Mg2BaRb3Cl9 (space group P-3m1) | r²SCAN+rVV10 | average Rb Bader charge 0.89 e | average Ba Bader charge 1.59 e | average Mg Bader charge 1.75 e | average Cl Bader charge -0.86 e
CaRb2CsF5 (space group Immm) | r2SCAN | average Cs Bader charge 0.91 e | average Rb Bader charge 0.89 e | average Ca Bader charge 1.65 e | average F Bader charge -0.87 e
OsAgBa2O6 (space group I4/m) | r2SCAN | average Ag Bader charge 0.77 e | average Ba Bader charge 1.63 e | average Os Bader charge 2.69 e | average O Bader charge -1.12 e
Ni8Ge2As (space group Immm) | r2SCAN | average Ni Bader charge -0.01 e | average Ge Bader charge 0.13 e | average As Bader charge -0.22 e